Calculated properties

trirutile-type Bi$_2$MgO$_6$ by r2SCAN+rVV10 -> unit cell volume (Z = 2) 226.8 Å³
AuSn [I4/mmm] by r²SCAN -> conventional cell volume (4 atoms) 92.19 Å³